First-principles data

Crystal & Space group & System & Theory & Remark & Result \\
\hline
amorphous As41Ge10Se49 & - & - & HSE06 hybrid DFT & a learned potential made the glass & calculated band gap (tail states excluded) 2.125 eV \\
Cu₂ZnTiTe₄ & P3₁ & temperature: 900, bands: hse06, carriers: holes, doping: 19 & r²SCAN's bands fitted to HSE06's (with spin-orbit coupling) & - & HSE06+SOC band gap of the bands used 1.86 eV \\
YNi₄Al & Cmmm & - & r2SCAN meta-GGA & - & ε′(633 nm) -7.4; imaginary part of the dielectric function at 633 nm 18 \\
MgZn₂NF₃ & P4/mmm & - & HSE06 hybrid DFT & - & calculated VBM–CBM gap 3.45 eV \\
ScFe₂BP & I4mm & - & r2SCAN meta-GGA & - & Vzz(B) 0.19 ×10²¹ V/m²; EFG asymmetry parameter η at the B site 0.00; size of the B NMR quadrupolar coupling CQ 0.191 MHz; position of the highest-frequency peak in the boron NQR spectrum 0.095 MHz; Vzz(P) 1.76 ×10²¹ V/m²; EFG asymmetry parameter η at the P site 0.00 \\
Ca₄Al₆O₁₃ & I4̄3m & - & r2SCAN meta-GGA & - & formation energy -3.28 eV per atom \\
Sc₈Si₃AsTe₄ & R3̄m & - & r2SCAN meta-GGA & - & Vzz(Si) -0.23 ×10²¹ V/m²; EFG asymmetry parameter η at the Si site 0.94; Vzz(As) -0.05 ×10²¹ V/m²; EFG asymmetry parameter η at the As site 0.00; size of the As NMR quadrupolar coupling CQ 0.407 MHz; position of the highest-frequency peak in the arsenic NQR spectrum 0.203 MHz \\
Cr₃RhS₆ & R3̄ & - & r²SCAN shifted to the HSE06 gap & - & calculated absorption onset energy minus bandgap 0.00 eV; photon energy at which the direct absorption coefficient reaches 10 μm⁻¹ 1.47 eV; direct contribution to the absorption coefficient at 589 nm 36 per μm; ideal solar cell efficiency η (thickness L = 0.5 μm, direct absorption) 33.2 % \\
Fe₂CoSi & I4̄m2 & - & HSE12 & - & near-Fermi-level density of states (DOS, window half-width ≈ 0.4 eV) 0.153 states/eV per atom; spin polarisation of the electronic states near the Fermi level 43.16 %; maximum spin magnetic moment on a single atom 3.231 μB \\
RhAu2Al2 & I4/mmm & - & r2SCAN meta-GGA & - & shear modulus G 38 GPa; Young modulus 107 GPa \\
Y₈CuSe₇ & Fm3̄m & - & r2SCAN meta-GGA & - & Vzz(Cu) 0.00 ×10²¹ V/m² \\
Ra₃In₂O₅Br₂ & I4/mmm & - & r2SCAN meta-GGA & - & first-neighbor distance r(In–O) 2.07 Å; first-neighbor distance r(Ra–O) 2.80 Å; first-neighbor distance r(Ra–Br) 3.35 Å \\
Hf₂CuSi₄(010) slab & Cmcm & - & r2SCAN meta-GGA & - & specific surface energy 1.83 J/m² \\
ordered AgInSe₀.₅S₁.₅ & C2 & - & r²SCAN+rVV10 & - & high-frequency edge of the phonon DOS 342 cm^-1; highest zone-center longitudinal optical phonon frequency 342 cm^-1; average phonon wavenumber 161 cm^-1; first-moment Debye temperature 308 K; maximum phonon gap width Δω_max 45 cm^-1; ZPE 29.9 meV per atom \\
non-crystalline Si₀.₃₃Se₀.₆₇ & - & - & r²SCAN+rVV10 & a learned potential made the glass; this method failed its lab check; its conductivities tend to be low & κAF(600 K) 0.180 W m-1 K-1 \\
HoPd₃S₄ & Pm3̄n & - & r2SCAN meta-GGA & - & calculated density 6.89 g/cm3; decomposition energy ΔEd (compound minus competing phases) 9 meV per atom; DOS at EF 0.42 per eV per atom \\
K₆PbSe₄ & P6₃mc & - & r²SCAN+rVV10 & - & cell volume per atom 35.0 A^3/atom \\
ZnAlON & Pmc2₁ & - & r2SCAN meta-GGA & - & VB1–VB2 splitting 0.28 eV \\
Cr2AlC & R3m & (11-20) surface, 5.6 Å film & DFT (PBEsol) & - & specific surface energy 2.93 J/m² \\
C12H11ClO & Cc & - & r²SCAN+rVV10 & - & VB1–VB2 splitting 0.29 eV \\
m-HfO₂ & - & Ti interstitial defect & r²SCAN with HSE06 band edges & - & FWHM at 300 K of the luminescence from hole capture by a centre of charge +2 0.59 eV \\
HgBeS2 & Pna21 & interstitial Be & r²SCAN with HSE06 band edges & - & no. of unpaired electrons for defect charge +2 0.00; no. of unpaired electrons for defect charge +1 1; no. of unpaired electrons for defect charge 0 0.00 \\
CuGe₁₃Si₁₇P & Pm & - & r2SCAN meta-GGA & - & cell volume per atom 20.9 A^3/atom \\
Ce(HCO2)3 & R3m & (11-20) surface, ending in O over H, C and O & r²SCAN+U & - & specific surface energy 0.26 J/m² \\
Hf₃Pt₂SSe₉ & P3m1 & +0.5% uniaxial strain along [1-100] & r²SCAN+rVV10 & without LO-TO splitting & highest optical phonon frequency at Γ 305 cm^-1 \\
Mg₃Y₃Hg₃TlIn₂ & Imm2 & +1.5% shear strain between [010] and [001] & r2SCAN meta-GGA & - & mean nearest-neighbor separation 3.092 Å; minimum first-shell distance around Mg 3.051 Å; largest Mg–ligand distance in the first coordination shell 3.213 Å \\
Cm₂H₄Te & R3̄m & - & r²SCAN shifted to the HSE06 gap & - & calculated absorption onset energy minus bandgap 0.55 eV; photon energy at which the direct absorption coefficient reaches 10 μm⁻¹ 2.91 eV; direct contribution to the absorption coefficient at 589 nm 0.00 per μm; ideal solar cell efficiency η (thickness L = 0.5 μm, direct absorption) 7.8 % \\
KSn₂ & P6₃/mmc & - & r2SCAN meta-GGA & - & bulk elastic modulus 30 GPa \\
CdTe & - & pair made of a H interstitial defect and an Ag atom occupying a Cd lattice site & HSE06 hybrid DFT & - & spin magnetic moment in the 0 charge state 0 μB \\
C₈H₉NTe & P1̄ & - & rVV10 & doubtful & directional harmonic mean hole mass ⟨1/mh*⟩⁻¹ 3.720 m_e \\
Pd₃Zn₁₀ & Cm & - & r2SCAN meta-GGA & - & Bader partial charge averaged over Pd sites -0.69 e; Bader partial charge averaged over Zn sites 0.21 e \\
amorphous Ta55Al34Ba11 oxide & - & - & r²SCAN with HSE06's shift & a learned potential made the glass & calculated band gap energy by the Tauc method 4.898 eV; n (λ = 633 nm) 1.886 \\